r2SCAN+rVV10 run on LaRuGe in P4/nmm finished: cell volume V = 131.0 Å³, number of atoms in the cell = 6
PBEsol run on Pb3ZnS4 in R-3m finished: conventional cell volume (hexagonal axes) = 551.3 Å³, number of atoms in the cell = 24
r2SCAN+rVV10 run on La16C in P3m1 finished: unit-cell volume (Z = 1) = 606.6 Å³, volume per atom = 35.68 Å³
r2SCAN+D3(BJ)-ATM run on Ca8CdPd3 in P422 finished: conventional cell volume (12 atoms) = 340.4 Å³